r2SCAN0 predicts that CaCu2O4 (I4_1/a) has a calculated Eg of 3.19 eV.
r2SCAN predicts that CaLaPd10 (Pmmm) has a magnitude of the La quadrupole coupling constant of 47.2 MHz and a highest nuclear quadrupole resonance frequency of lanthanum of 10.1 MHz.